Simulation summary

Task: estimate the DFT (r2SCAN) result for Er5Ru19P12 in No. 189.
Answer: E_hull 0.0 meV/atom, DOS at EF 0.41 per eV per atom, bare Sommerfeld coefficient 34.9 mJ/(mol K²) and crystallographic density Dx 9.86 g/cm^3

Task: estimate the DFT (r2SCAN) result for Na2ZnS2 in No. 72.
Answer: S_vib(50 K) 18.0 J/(mol K), S_vib(100 K) 57.0 J/(mol K), S_vib(200 K) 122.5 J/(mol K), S_vib(298 K) 167.5 J/(mol K), S_vib(600 K) 252.0 J/(mol K) and S_vib(1000 K) 315.0 J/(mol K)

Q: What does DFT (r2SCAN) give for Ag3BiCd2O6 in No. 12?
A: The constant-volume heat capacity (Cv, 50 K) is 83 J/(mol K), the constant-volume heat capacity (Cv, 100 K) is 142 J/(mol K), the constant-volume heat capacity (Cv, 200 K) is 217 J/(mol K), the constant-volume heat capacity (Cv, 298 K) is 253 J/(mol K), the constant-volume heat capacity (Cv, 600 K) is 286 J/(mol K) and the constant-volume heat capacity (Cv, 1000 K) is 294 J/(mol K).

Q: What does r²SCAN, harmonic, at constant volume give for Ga3AlN4 in No. 31?
A: The harmonic heat capacity CV at 298 K (r2SCAN) is 134.4 J/(mol K).

Q: What does DFT (r2SCAN) give for Zr4Au3In in P4/mmm?
A: The E_hull is 59 meV/atom, the cohesive energy per atom is 4.93 eV atom⁻¹, the DOS at EF is 0.74 per eV per atom, the bare Sommerfeld coefficient is 13.84 mJ/(mol K²), the crystallographic density Dx is 10.99 g/cm^3 and the formation enthalpy with spin-orbit coupling is -0.529 eV atom⁻¹.

Task: estimate the PBEsol+DMFT result for A15 V3Al.
Answer: electronic specific heat coefficient 32.320 mJ/(mol K²)

Task: estimate the DFT (r2SCAN) result for Hf2TiNiRh2Al3 in No. 38.
Answer: E_hull 31 meV/atom, cohesive energy per atom 5.66 eV atom⁻¹, DOS at EF 0.37 per eV per atom, bare Sommerfeld coefficient 7.92 mJ/(mol K²), crystallographic density Dx 8.77 g/cm^3 and formation enthalpy with spin-orbit coupling -0.800 eV atom⁻¹

Task: estimate the r²SCAN+rVV10 result for C6H4LiNO3 in No. 15.
Answer: S_vib(50 K) 20 J/(mol K), S_vib(100 K) 51 J/(mol K), S_vib(200 K) 110 J/(mol K), S_vib(298 K) 164 J/(mol K), S_vib(600 K) 306 J/(mol K) and S_vib(1000 K) 448 J/(mol K)

Q: What does DFT (r2SCAN) give for NiAl2S4 in No. 91?
A: The constant-volume heat capacity (Cv, 50 K) is 18.2 J/(mol K), the constant-volume heat capacity (Cv, 100 K) is 67.2 J/(mol K), the constant-volume heat capacity (Cv, 200 K) is 128.1 J/(mol K), the constant-volume heat capacity (Cv, 298 K) is 150.5 J/(mol K), the constant-volume heat capacity (Cv, 600 K) is 168.0 J/(mol K) and the constant-volume heat capacity (Cv, 1000 K) is 172.2 J/(mol K).

Experiment gives Te (P3121) a heat capacity of 25.6 J/(mol K) (rhombohedral, 300 K).
Task: estimate the r²SCAN+rVV10, quasi-harmonic to first order, at constant pressure, with the electrons' part, if any result for trigonal Te in P3121.
Answer: r2SCAN-calculated heat capacity Cp at room temperature 25.0 J/(mol K)

Q: What does DFT (r2SCAN) give for AgIn2 with Fe on 3 of 8 Ag sites and Bi on 8 of 16 In sites (remark: it fails the test of stability)?
A: The volume change relative to the constituent elements is -9.50 %, the energy of formation ΔEf is 0.107 eV/atom and the energy above competing phases is 0.13 eV/atom.

Task: estimate the r²SCAN+rVV10 result for Bi3Sb2Te2 in No. 12.
Answer: E_hull 100 meV/atom, cohesive energy per atom 2.64 eV atom⁻¹, DOS at EF 0.25 per eV per atom, bare Sommerfeld coefficient 4.13 mJ/(mol K²), crystallographic density Dx 7.68 g/cm^3 and formation enthalpy with spin-orbit coupling 0.003 eV atom⁻¹

Task: estimate the PBEsol+DMFT result for RuPdAlGa in No. 47.
Answer: electronic specific heat coefficient 3.020 mJ/(mol K²)

Q: What does DFT (r2SCAN) give for Ca2Rh3Al in No. 166?
A: The E_hull is 3 meV/atom, the cohesive energy per atom is 4.66 eV atom⁻¹, the DOS at EF is 0.42 per eV per atom, the bare Sommerfeld coefficient is 5.94 mJ/(mol K²) and the crystallographic density Dx is 6.49 g/cm^3.

Task: estimate the DFT (r2SCAN) result for Tb4FeGa12 in No. 229.
Answer: E_hull 9 meV/atom, DOS at EF 0.25 per eV per atom, bare Sommerfeld coefficient 9.9 mJ/(mol K²), crystallographic density Dx 8.11 g/cm^3 and μ_net without 4f moments 1.94 μB per formula unit

Q: What does r²SCAN, harmonic give for Hf2Ta2O9 in No. 10?
A: The zero-point energy (ZPE) calculated with r2SCAN is 67.8 meV/atom and the harmonic vibrational entropy at 298 K from r2SCAN is 263 J/(mol K).

Task: estimate the r²SCAN, harmonic result for ScBe2C2 in P-3m1 (at: M).
Answer: r2SCAN first phonon gap ω_top/ω_bottom (no gap = 1) 1, zero-point energy (ZPE) calculated with r2SCAN 89.6 meV/atom, harmonic vibrational entropy at 298 K from r2SCAN 53.0 J/(mol K) and lowest phonon frequency at the M point (r2SCAN, negative if imaginary) 250 1/cm

Task: estimate the DFT (r2SCAN) result for VCoRuSn in No. 216.
Answer: E_hull 31 meV/atom, cohesive energy per atom 4.91 eV atom⁻¹, DOS at EF 0.14 per eV per atom, bare Sommerfeld coefficient 1.32 mJ/(mol K²), crystallographic density Dx 9.54 g/cm^3 and formation enthalpy with spin-orbit coupling -0.171 eV atom⁻¹

Q: What does r²SCAN+U give for olivine LiFePO4?
A: The constant-volume heat capacity (Cv, 50 K) is 12.6 J/(mol K), the constant-volume heat capacity (Cv, 100 K) is 46.9 J/(mol K), the constant-volume heat capacity (Cv, 200 K) is 93.1 J/(mol K), the constant-volume heat capacity (Cv, 298 K) is 119.7 J/(mol K), the constant-volume heat capacity (Cv, 600 K) is 154.0 J/(mol K) and the constant-volume heat capacity (Cv, 1000 K) is 165.9 J/(mol K).

Q: What does PBEsol+DMFT give for NbGeO4 in No. 65 (+2% equibiaxial strain in (001), other strain components zero)?
A: The electronic specific heat coefficient is 5.184 mJ/(mol K²).

Q: What does PBEsol+DMFT give for NbPd(110) surface in No. 123 (11.8 Å slab)?
A: The electronic specific heat coefficient is 5.304 mJ/(mol K²).

Task: estimate the r²SCAN+rVV10 result for Ba2TeS in P63/mmc.
Answer: constant-volume heat capacity (Cv, 50 K) 52.4 J/(mol K), constant-volume heat capacity (Cv, 100 K) 81.6 J/(mol K), constant-volume heat capacity (Cv, 200 K) 94.4 J/(mol K), constant-volume heat capacity (Cv, 298 K) 97.2 J/(mol K), constant-volume heat capacity (Cv, 600 K) 99.2 J/(mol K) and constant-volume heat capacity (Cv, 1000 K) 99.6 J/(mol K)

Q: What does r²SCAN+rVV10 give for a-In0.11Te0.89 (remark: a learned potential made the glass)?
A: The vibrational entropy (300 K) is 6.19 k_B per atom and the energy of zero-point motion is 16.3 meV/atom.

Task: estimate the DFT (r2SCAN) result for Zr2GaSn in No. 11.
Answer: E_hull 57 meV/atom, cohesive energy per atom 5.02 eV atom⁻¹, DOS at EF 0.42 per eV per atom, bare Sommerfeld coefficient 3.96 mJ/(mol K²), crystallographic density Dx 7.30 g/cm^3 and formation enthalpy with spin-orbit coupling -0.650 eV atom⁻¹